| compound | symmetry | system | experiment | theory | remark | result |
|---|---|---|---|---|---|---|
| LaRh₂P₂ | I4/mmm | - | - | BEEF-vdW | doubtful: it includes the strain energy of another functional's geometry | ΔH_f -1.11 eV/atom |
| NiAu₆Zn | P4/mmm | - | - | r2SCAN meta-GGA | - | interband ε_2 at 3 eV 8.7; interband ε_2 at 5 eV 5.1 |
| ScAl₃₁N₃₂ | P4̄3m | - | - | r2SCAN meta-GGA | - | mass density 3.27 g/cm3; decomposition energy ΔE_d (compound minus competing phases) 46 meV/atom; E_coh per atom 5.80 eV/atom |
| zincblende HgSe | F4̄3m | - | formation enthalpy -10.4 kcal/mol (298 K) | revPBE | - | ΔH_f -0.10 eV/atom |
| C₁₈H₁₂F₄I₂N₂ | P1̄ | - | - | r²SCAN+SOC | - | hole-band spin splitting 0.00 meV; linear spin-splitting coefficient for holes 0.00 eV Å; CB spin splitting 0.00 meV; coefficient α of the linear-in-k spin splitting in the conduction band 0.00 eV Å |
| Zr₄FeN₂ | Cmcm | - | - | r2SCAN meta-GGA | - | ρλ along the worst axis 112 ×10⁻¹⁶ Ω m² |
| C₄F₁₂P₂ | P1̄ | - | - | rVV10 | without LO-TO splitting | highest-frequency Γ mode without LO–TO splitting 1115 cm^-1 |
| B2 PdAl | Pm-3m | - | - | r2SCAN meta-GGA | - | incompressibility 174 GPa |
| NiVO(PO₄)₂ | Pnma | - | - | r²SCAN+U | - | ΔH_f -2.06 eV/atom |
| rocksalt RbH | - | p-type conduction | - | r²SCAN+SOC | - | 600 K Seebeck coefficient when doped to 1e+18 carriers per cubic centimeter 738 uV/K; 600 K Seebeck coefficient when doped to 1e+19 carriers per cubic centimeter 540 uV/K; 600 K Seebeck coefficient when doped to 1e+20 carriers per cubic centimeter 344 uV/K; 600 K Seebeck coefficient when doped to 1e+21 carriers per cubic centimeter 164 uV/K |
| Sr₂GaSi₂ | C2/m | - | - | r2SCAN meta-GGA | - | interband ε_2 at 3 eV 13; interband ε_2 at 5 eV 7.0 |
| MgPd₄Zn₂Sn | P4/mmm | - | - | r2SCAN meta-GGA | - | absolute value of eQV_zz/h at the palladium nucleus 22.5 MHz; highest zero-field quadrupole resonance frequency of the Pd nuclei 6.63 MHz; principal component of the electric field gradient at the tin site 1.29 ×10²¹ V/m²; η of the EFG at Sn 0.00 |